Simulation summary

Ti2Nb2WRu3 [No. 99] / SevenNet-0 (machine-learned potential) / conventional cell volume: 126.8 Å³ / number of atoms in the cell: 8
ordered LaTa0.5Nb0.5O4 [No. 3] / HSE06 hybrid DFT / conventional cell volume: 164.4 Å³ / number of atoms in the cell: 12
SnCuO2 [No. 99] / PBE+D3(BJ) / conventional cell volume (4 atoms): 61.22 Å³ / volume per atom: 15.31 Å³
Ni5CuP [No. 123] / DFT (PBEsol) / conventional cell volume: 76.89 Å³ / number of formula units Z: 1